First-principles data

r2SCAN meta-GGA run on Na2ThTeO6 [P42] finished: unit cell volume (20 atoms) = 275.6 Å³
PBE+D4 run on Hg2PCl [P3m1] finished: unit cell volume = 114.7 Å³, number of atoms in the cell = 4
r2SCAN meta-GGA run on Ni9In7Ga2 [P6/mmm] finished: unit cell volume = 292.7 Å³, number of formula units Z = 1
DFT (PBEsol) run on ZrAg2 [I4/mmm] finished: unit cell volume (6 atoms) = 109.8 Å³
r2SCAN+rVV10 run on ScBr4 [C2/m] finished: unit cell volume = 714.6 Å³, number of atoms in the cell = 20
SCAN run on NaGeAs [R3m] finished: unit cell volume (hexagonal axes) = 209.4 Å³, number of atoms in the cell = 9
DFT (PBEsol) run on CdZn3S4 [Cm] finished: unit cell volume = 329.4 Å³, number of formula units Z = 2
DFT (PBE) run on KAgN2O4 [Cm] finished: unit cell volume (16 atoms) = 305.1 Å³